Simulation summary

1. Cu3Ga4Se8 (space group P-4), (102) surface: DFT-r2SCAN (remark: on the CuGa2Se4 side of (102), with the saddle 0.10 eV below the gas) r2SCAN E_act for surface dissociation of H2O (gas-phase initial state) 0.00 eV